Calculated properties

MgSn(AsO$_4$)$_2$ in C2/m by r²SCAN + spin-orbit coupling -> valence spin splitting 0.00 meV, valence spin splitting coefficient α 0.00 eV Å, conduction spin splitting 0.00 meV, conduction spin splitting coefficient α 0.00 eV Å